Calculated properties

* Ti6NbPt5 intermetallic [P2/m]: r2SCAN unit cell volume (Z = 1) 189.7 Å³